Computed values

When Sr2EuRuO6 (P21/c) is calculated with r2SCAN meta-GGA, the net magnetic moment μ is 0.00 μ_B/atom.
We ran r2SCAN+rVV10 on PbYBiZrO6 (P-1) and found that its net magnetic moment μ is 0.00 μ_B/atom.
When LaCuSb2O7Cl (P4/mmm) (at 6 GPa) is calculated with r2SCAN meta-GGA, the net magnetic moment μ is 0.09 μ_B/atom.
We ran optB86b-vdW on AgTe2 (P-3m1) and found that its net magnetic moment μ is 0.00 μ_B/atom.
We ran r2SCAN+rVV10 on Ru4Co2PdNi (Amm2) and found that its net magnetic moment μ is 0.73 μ_B/atom.
We ran r2SCAN+U on tetragonal K2 O8 V3 (P4bm, No. 100) and found that its net magnetic moment μ is 0.08 μ_B/atom.
When langasite-type La$_{3}$Ga$_{5}$HfO$_{14}$ is calculated with r2SCAN meta-GGA, the net magnetic moment μ is 0.00 μ_B/atom.
We ran SOGGA on rhombohedral Br6 Mo1 Na2 (R$\bar{3}$, No. 148) (-4.5% axial strain along [11$\bar{2}$0] at fixed cross-section) and found that its net magnetic moment μ is 0.22 μ_B/atom.
We ran DFT (PBEsol) on K6Ca4Mn10Sn3Sb7 (P4mm) and found that its net magnetic moment μ is 0.00 μ_B/atom.
When YGdAl4 (F-43m) is calculated with PBEsol+SOC, the net magnetic moment μ is 1.25 μ_B/atom.
We ran r2SCAN meta-GGA on rhombohedral Ce3 La1 Na4 S8 (R$\bar{3}$m, No. 166) and found that its net magnetic moment μ is 0.06 μ_B/atom.
When KNi4O8 (R-3m) is calculated with r2SCAN meta-GGA (remark: the magnetic order is undecided), the net magnetic moment μ is 0.08 μ_B/atom.
When monoclinic Ag1 Fe1 O4 Pt1 (P2/m, No. 10) is calculated with r2SCAN+U, the net magnetic moment μ is 0.00 μ_B/atom.
We ran r2SCAN+U on tetragonal Am1 Cu2 F8 Na1 (I422, No. 97) and found that its net magnetic moment μ is 0.33 μ_B/atom.
We ran r2SCAN meta-GGA on cubic B3 Co10 Mo1 (Fm$\bar{3}$m, No. 225) and found that its net magnetic moment μ is 0.78 μ_B/atom.
We ran r2SCAN meta-GGA on monoclinic Ca1 Mg1 Sr4 (C2/c, No. 15) and found that its net magnetic moment μ is 0.03 μ_B/atom.
We ran r2SCAN+U+rVV10 on CoSeO3·H2O (P21/c) and found that its net magnetic moment μ is 0.00 μ_B/atom.
We ran r2SCAN meta-GGA on ScNiPtIn (F-43m) and found that its net magnetic moment μ is 0.00 μ_B/atom.
When K2MoI4Cl2 (C2/m) is calculated with r2SCAN+U+rVV10, the net magnetic moment μ is 0.22 μ_B/atom.
We ran PBEsol+U on triclinic F6 Mn1 Sn1 (P$\bar{1}$, No. 2) and found that its net magnetic moment μ is 0.00 μ_B/atom.
When Ta8Nb3Ge3C6As3 (C2/m) is calculated with r2SCAN meta-GGA, the net magnetic moment μ is 0.00 μ_B/atom.
We ran HSE06 hybrid DFT on stannite CuZn2InS4 (I-42m) and found that its net magnetic moment μ is 0.00 μ_B/atom.
We ran r2SCAN meta-GGA on trigonal Ce1 Li3 Sb2 (P$\bar{3}$m1, No. 164) and found that its net magnetic moment μ is 0.17 μ_B/atom.
When monoclinic Al2 Si2 Zn1 (P2/c, No. 13) is calculated with r2SCAN meta-GGA, the net magnetic moment μ is 0.00 μ_B/atom.